At the r²SCAN level, Ti2TaPd9 (P4/mmm) shows a total spin moment of 0.00 μB per formula unit.
At the GGA-PBEsol level, Ru4SiPb (P-6m2) (remark: another spin order may be lower) shows a total spin moment of 1.13 μB/formula unit.
At the r²SCAN level, Cr2FeCo9 (P4/mmm) shows a total spin moment of 10.35 μB/formula unit.
At the r²SCAN level, LiIrBe2 (Fm-3m) shows a total magnetic moment of 0.00 μB/formula unit.
At the r²SCAN+rVV10 level, LaAg3Sb2 (P-6m2) shows a total magnetic moment of 0.00 μB per formula unit.
At the DFT-LDA level, LaFe2BiO6 (R-3) (remark: not the ground state) shows a magnetic moment of 9.97 μB/formula unit.
At the GGA-PBEsol level, MgMn3SeTe3 (C2) shows a total spin moment per formula unit of 0.00 μB.
According to PBEsol+SOC, PuOs2Ge2 (I4/mmm) (remark: another spin order may be lower) has a net moment per formula unit of 4.49 μB.